First-principles data

Within r2SCAN + spin-orbit coupling, Zr2Mn3Ir intermetallic (space group R-3m) is found to have a magneto-crystalline anisotropy energy E_MCA of 0.80 meV per magnetic atom, an anisotropy field of 34 T, a magnetic hardness parameter κ of 7.70, an upper bound on (BH)_max of 17 kJ/m³ and a net spin magnetization of 0.29 T. Within r2SCAN + spin-orbit coupling, Y3SnCN (space group P-3m1) is found to have a magneto-crystalline anisotropy energy E_MCA of 0.013 meV per magnetic atom.